La3AuSi3 (space group Imm2, #44) was studied in r²SCAN, where its mean Bader basin volume (La) equals 24.5 Å³, its mean Bader basin volume (Au) equals 27.1 Å³ and its mean Bader basin volume (Si) equals 24.9 Å³.
Within r²SCAN, CsPO2N2H4 (space group P43212, #96) is found to have a mean Bader basin volume (Cs) of 34.4 Å³, a mean Bader basin volume (P) of 3.2 Å³, a mean Bader basin volume (O) of 18.5 Å³, a mean Bader basin volume (N) of 17.0 Å³ and a mean Bader basin volume (H) of 3.2 Å³.